Simulation summary

| Formula | Space group | Functional | Electronic heat capacity coefficient [mJ/(mol K²)] |
|---|---|---|---|
| SrCaCu2O4 | I4/mmm | PBEsol+DMFT | 6.832 |
| MgLaCo2Sb2 | P-3m1 | PBEsol+DMFT | 12.534 |